{"formula": "hafnium-silicon-oxygen glass (16.7 at.% Hf, 16.7 at.% Si and 66.7 at.% O)", "case": "Oᵢ, mean over sites", "xc": "HSE06 hybrid DFT", "remark": "this method missed its lab check; a learned potential made the glass; only 1 of 6 sites gave a value", "ε_vert(0→-1) − E_VBM [eV]": 6.21, "vertical defect level below Ec, charge state 0 to -1 [eV]": -0.29, "ε_vert(-1→0) − E_VBM [eV]": 0.10, "vertical defect level below Ec, charge state -1 to 0 [eV]": 5.83}
{"formula": "lanthanum-silicon-oxygen glass (18.2 at.% La, 18.2 at.% Si and 63.6 at.% O)", "case": "Sn_Si, mean over sites", "xc": "HSE06 hybrid DFT", "remark": "this method missed its lab check; a learned potential made the glass; only 3 of 6 sites gave a value", "ε_vert(+1→0) − E_VBM [eV]": 2.89, "vertical defect level below Ec, charge state +1 to 0 [eV]": 2.97}
{"formula": "Si₃N₄ glass", "case": "Auᵢ, mean over sites", "xc": "HSE06 hybrid DFT", "remark": "this method missed its lab check in oxides; a learned potential made the glass", "ε_vert(0→-1) − E_VBM [eV]": 2.88, "vertical defect level below Ec, charge state 0 to -1 [eV]": 1.28, "ε_vert(-1→0) − E_VBM [eV]": 1.12, "vertical defect level below Ec, charge state -1 to 0 [eV]": 3.09}
{"formula": "germanium-oxygen glass (33.3 at.% Ge and 66.7 at.% O)", "case": "Ga_Ge, mean over sites", "xc": "HSE06 hybrid DFT", "remark": "this method missed its lab check; a learned potential made the glass", "ε_vert(0→-1) − E_VBM [eV]": 3.50, "vertical defect level below Ec, charge state 0 to -1 [eV]": 1.73, "ε_vert(-1→0) − E_VBM [eV]": 0.44, "vertical defect level below Ec, charge state -1 to 0 [eV]": 4.78}